r²SCAN gives the orthorhombic TiNiGe(001) surface (No. 62) (Ni-terminated, with Ge beneath) a surface energy per unit area of 2.36 J/m2.
r²SCAN predicts that tetragonal Ba5Au4Zn (No. 123) has a bulk resistivity times mean free path along the axis where the product is largest of 18.6 ×10⁻¹⁶ Ω m².